First-principles data

Crystal & Space group & System & Functional & Remark & Formation energy of a close antisite pair [eV] \\
\hline
CrB-type HfAl & - & one aluminum and one hafnium atom with their lattice sites swapped, charge: 0 & r2SCAN meta-GGA & - & 2.24 \\
Ti5Si4 (titanium silicide) & P41212, No. 92 & one silicon and one titanium atom with their lattice sites swapped, charge: 0 & r2SCAN meta-GGA & ends as another defect, in which an exchanged atom lies far from the site that it was given & 3.69 \\
Cs3BP2 & C2/c & B and Cs on each other's sites, charge: 0 & r2SCAN+rVV10 & ends as another defect, in which an exchanged atom lies far from the site that it was given & 3.92 \\
L10 CuAu & P4/mmm & Au and Cu on each other's sites, charge: 0 & r2SCAN meta-GGA & - & 0.43 \\
AgPdZr2F11 & C2/m & Ag and Pd on each other's sites, charge: 0 & r2SCAN meta-GGA & - & 1.10 \\
intermetallic Ti8Mo2Ir & C2/m, No. 12 & one molybdenum and one titanium atom with their lattice sites swapped, charge: 0 & r2SCAN meta-GGA & - & -0.07 \\
In2AsP & I-42d, No. 122 & one arsenic and one indium atom with their lattice sites swapped, charge: 0 & r2SCAN+rVV10 & - & 3.14 \\
Co23B6 & Fm-3m & B and Co on each other's sites, charge: 0 & r2SCAN meta-GGA & ends as another defect, in which an exchanged atom lies far from the site that it was given & 1.26 \\